Calculated properties

compound & symmetry & case & functional & remark & result \\
\hline
cubic Co7Mn & Fm-3m, no. 225 & 6 GPa & SevenNet-l3i5 (machine-learned potential) & - & cell volume per atom 10.1 Å³ per atom \\
orthorhombic PtMo3B4 & Pmmm, no. 47 & - & HSE & - & calculated E_gap 0.00 eV \\
YIrBN & P4/nmm & - & r²SCAN & - & D(E_F) 0.13 per eV per atom \\
double perovskite TbNaCs2Cl6 & - & - & GGA-PBEsol & - & cell volume per atom 30.4 Å³ per atom \\
orthorhombic LiMnPO4 (lithium manganese phosphate) & Pnma, no. 62 & - & r2SCAN+U & - & average Bader charge of Li 0.91 e; average Bader charge of Mn 1.60 e; average Bader charge of P 3.86 e; average Bader charge of O -1.59 e \\
vaterite calcium carbonate & C2/c, no. 15 & - & r²SCAN & - & C–O nearest-neighbor distance 1.28 angstrom; Ca–O nearest-neighbor distance 2.31 angstrom \\
monoclinic Zn2Pd4Ca3 & C2/m, no. 12 & - & r²SCAN & - & average Bader charge of Ca 1.38 e; average Bader charge of Pd -1.03 e; average Bader charge of Zn 0.00 e \\
Fm-3m Pt(100) on Cmc21 Bi2GeO5(110) & - & - & r2SCAN+rVV10 with HSE06 band edges & this method failed a lab check: a barrier's change between two metals on one substrate & Schottky barrier to the conduction band 1.86 eV; Schottky barrier to the valence band 1.67 eV \\
orthorhombic Nb2MgS4 & Pnnm, no. 58 & - & r2SCAN shifted to the HSE06 gap & - & n(0) 3.39; electronic contribution to the dielectric constant 11.5; refractive index n (λ = 589 nm) 4.67; zero-frequency electronic birefringence Δn(0) 0.817; refractive-index anisotropy at 589 nm 1.985; direct-transition absorption onset at α = 1 × 10⁴ cm⁻¹ 1.82 eV \\
trigonal CaSr2Te3 & P-3m1, no. 164 & - & PET-OMAD-S (machine-learned potential) & - & frequency of the lowest Γ-point optical mode (negative values denote imaginary frequencies) 65.66 cm⁻¹; direction-averaged lattice contribution to the thermal conductivity at 300 K 5.578 W/(m·K); basal-plane (⊥ c) lattice thermal conductivity at T = 300 K 5.540 W/(m·K); κ_ph ∥ c at 300 K 5.652 W/(m·K); orientation-averaged phonon thermal conductivity at 300 K for isotopically pure material 5.722 W/(m·K) \\
monoclinic GaCs3As2 & P21/c, no. 14 & - & HSE & - & calculated E_gap 1.50 eV \\
NiCo2SiGe & P-6m2 & - & HSE & - & heat of formation 0.04 eV/atom \\